formula & space group & functional & result \\
\hline
Nb₆VW₂ & C2/m & r2SCAN & computed fundamental gap including spin–orbit effects 0.00 eV \\
C₁₃H₁₁NS₂ & P1̄ & r2SCAN+rVV10 & average QTAIM charge of N -1.30 e; average QTAIM charge of S 0.12 e \\
C₁₆H₁₂Br₂CuN₂O₂ & P1̄ & HSE06 & computed minimum vertical gap between the valence and conduction bands 2.78 eV \\
Zr₅Si₃ & I4/mcm & r2SCAN & ρ × λ (worst axis) 38.0 ×10⁻¹⁶ Ω m² \\